Calculated properties

compound, space group, functional, unit cell volume (38 atoms) [Å³]
AcO, P3m1, r2SCAN+rVV10, 871.7